nickel indium oxide (NiInO₃) (#62) by r²SCAN+U → E_form -1.40 eV/atom
zinc telluride (ZnTe) (#216), zirconium at the zinc position, substitution level 1/16 by r²SCAN+D3(BJ)-ATM → net spin magnetisation per cell 2 μ_B, maximum local spin moment 1.178 μ_B